Calculated properties

tetragonal FePd2Ga (space group P4/mmm) by DFT (LDA) -> conventional cell volume (Z = 1) 53.30 Å³
orthorhombic FeIn2VO6 (space group Pca21) by r2SCAN+U -> cell volume V (40 atoms) 474.4 Å³
tetragonal NbTaCo6 (space group P4/mmm) by DFT-PBE -> unit cell volume 96.22 Å³, number of atoms in the cell 8
hexagonal zirconium monosulfide (space group P63/mmc) by DFT-PBE -> volume of the conventional unit cell (Z = 2) 70.85 Å³
Sr2CuO2ClBr (space group I4mm) by DFT-r2SCAN -> volume of the conventional unit cell 264.8 Å³, number of formula units Z 2, volume per atom 18.91 Å³
cubic ScAg2Al (space group Fm-3m) by DFT-PBEsol -> unit-cell volume (Z = 4) 276.1 Å³
orthorhombic Ca2PtP (space group Amm2) by DFT-PBEsol -> unit cell volume 179.1 Å³, number of formula units Z 2
monoclinic MoRuN2 (space group C2/c) by DFT-PBE (remark: doubtful: the cells may differ in a second way, such as a distortion that only some of them made, so their differences needn't come from the stated change) -> unit cell volume (32 atoms) 317.3 Å³, volume per atom 9.915 Å³
GeSiO4 (space group F222) by DFT-PBEsol -> cell volume V 229.9 Å³, number of formula units Z 4
tetragonal Pb3SnSe2Te2 (space group P4/mmm) by MS1 -> cell volume (8 atoms) 249.5 Å³
tetragonal InAlP2 (space group P-4m2) by MS2 -> volume of the conventional unit cell 91.43 Å³, number of formula units Z 1
monoclinic AlIn5Ga2Te4Se4 (space group Pm) by HSE06+D3 -> volume of the unit cell (16 atoms) 499.0 Å³
rhombohedral HgSn2As2 (space group R-3m) by r2SCAN+rVV10 -> unit cell volume (hexagonal axes) 380.6 Å³, number of formula units Z 3
tetragonal Mg2Hf2Ti (space group I4/mmm) by DFT-r2SCAN -> unit cell volume (Z = 2) 212.4 Å³
WO2 (space group Cmcm) by DFT-PBEsol -> unit cell volume (Z = 4) 115.9 Å³
rhombohedral dialuminum trisulfide (space group R-3c) by PBE+D3 -> conventional cell volume (hexagonal axes) 524.2 Å³, number of atoms in the cell 30
monoclinic In6Se7 (space group P21/m) by SevenNet-0 (machine-learned potential) -> cell volume 705.5 Å³, number of formula units Z 2
CaZnGe2 (space group R-3m) by DFT (LDA) -> unit cell volume (hexagonal axes, Z = 3) 234.6 Å³, volume per atom 19.55 Å³
monoclinic NdH2O2Cl (space group P21/m) by DFT-PBEsol -> unit-cell volume (12 atoms) 145.5 Å³
AgP2F12 (space group P-1) by vdW-DF-cx -> cell volume (15 atoms) 184.0 Å³, volume per atom 12.27 Å³
CdZrCu4 (space group F-43m) by DFT-PBEsol -> unit cell volume (Z = 4) 336.6 Å³, volume per atom 14.03 Å³
hexagonal GaSn (space group P63/mmc) by DFT (LDA) -> unit cell volume 91.95 Å³, number of formula units Z 2, volume per atom 22.99 Å³
monoclinic GaVS2Se2 (space group P2/m) by PBE+D3(BJ) -> unit-cell volume (Z = 1) 115.2 Å³
tetragonal Mn2Zn2N (space group P4/mmm) by DFT (LDA) -> unit cell volume 58.32 Å³, number of atoms in the cell 5, volume per atom 11.66 Å³
cubic lithium hexafluorotantalate (space group Fm-3m) by DFT-PBEsol -> unit-cell volume 487.6 Å³, number of formula units Z 4
KBO2 (space group I-42d) by SevenNet-0 (machine-learned potential) -> volume of the unit cell 165.9 Å³, number of atoms in the cell 16
Mn2TeO6 (space group P42/mnm) by r2SCAN+rVV10 -> unit cell volume (18 atoms) 192.8 Å³
Ag2NiSn (space group F-43m) by PET-MAD-S 1.6 (machine-learned potential) -> cell volume V (Z = 4) 263.2 Å³
monoclinic Tl3PrS3 (space group P21/m) by DFT-HSE06 -> unit-cell volume 455.1 Å³, number of atoms in the cell 14
orthorhombic Mg2NiO4 (space group Cmmm) by DFT-PBEsol -> cell volume 140.7 Å³, number of formula units Z 2
2H delafossite copper(I) gallium oxide by PBE+D3(BJ) -> unit cell volume (8 atoms) 90.66 Å³
In2Hf2O7 (space group C2/m) by DFT-PBEsol -> cell volume V (22 atoms) 329.0 Å³